Calculated properties

c-HfO2; DFT-LDA; unit cell volume (12 atoms): 122.1 Å³
In2AsP [P-4m2]; PBE+D3(BJ); unit cell volume (4 atoms): 108.9 Å³; volume per atom: 27.23 Å³
Hf5TaGeC3 [P3m1]; MACE-MPA-0 (machine-learned potential); unit cell volume: 161.3 Å³; number of formula units Z: 1; volume per atom: 16.13 Å³
Y2Be2S [R-3m, rhombohedral]; r2SCAN meta-GGA; unit cell volume (hexagonal axes): 280.2 Å³; number of formula units Z: 3
SrLaVO5 [P2_1/c, monoclinic]; r2SCAN meta-GGA; unit cell volume: 503.4 Å³; number of formula units Z: 4
YRh2Sn [I4/mmm]; r2SCAN-L; unit cell volume: 146.1 Å³; number of atoms in the cell: 8
Ni(OH)F [Pmn2_1, orthorhombic]; r2SCAN+U; unit cell volume: 69.12 Å³; number of formula units Z: 2
SnTiO3 [P2_1/m, monoclinic]; DFT (PBEsol); unit cell volume (Z = 2): 141.3 Å³
TiPtSi [F-43m]; TM; unit cell volume (Z = 4): 199.8 Å³; volume per atom: 16.65 Å³
rhombohedral perovskite CsGeBr3; r2SCAN meta-GGA; unit cell volume (hexagonal axes): 545.9 Å³; number of formula units Z: 3; volume per atom: 36.40 Å³
Sc3InGaN5 [Imm2]; DFT (PBEsol); unit cell volume (20 atoms): 222.7 Å³
NbC [P6_3/mmc, hexagonal]; r2SCAN meta-GGA; unit cell volume: 44.76 Å³; number of formula units Z: 2
ordered Zr0.5Ti0.5NbB4 [Cmmm, orthorhombic]; PET-OMat-S (machine-learned potential); unit cell volume (24 atoms): 225.4 Å³; volume per atom: 9.392 Å³
Hf6OsTe2 [P-62m]; rev-vdW-DF2; unit cell volume: 188.0 Å³; number of atoms in the cell: 9
HfWN2 [P-6m2, hexagonal]; PET-MAD-S 1.6 (machine-learned potential); unit cell volume (Z = 1): 50.06 Å³
BaMnTaN3 [C2/c]; r2SCAN meta-GGA; unit cell volume (24 atoms): 352.3 Å³
Cu2TlS2 [I4/mmm]; rev-vdW-DF2; unit cell volume: 190.1 Å³; number of atoms in the cell: 10
Ni2ZnSn [Fm-3m, cubic]; DFT (PBE); unit cell volume (16 atoms): 223.2 Å³
Mn2SeTe [P-6m2]; optB88-vdW; unit cell volume (4 atoms): 86.00 Å³
NaCl-type ThS; HSEsol; unit cell volume (Z = 4): 180.5 Å³; volume per atom: 22.56 Å³
BaNiGe2 [P21/m]; r2SCAN meta-GGA; unit cell volume (Z = 2): 174.1 Å³
ZrMoC2 [R-3m, rhombohedral]; DFT (PBE); unit cell volume (hexagonal axes, Z = 3): 138.0 Å³
ordered Ba0.5Sr0.5TiO3 [P4mm, tetragonal]; r2SCAN+rVV10; unit cell volume (10 atoms): 123.1 Å³; volume per atom: 12.31 Å³
Ba3SrBi2O [Immm, orthorhombic]; HSE12+SOC; unit cell volume (Z = 2): 498.6 Å³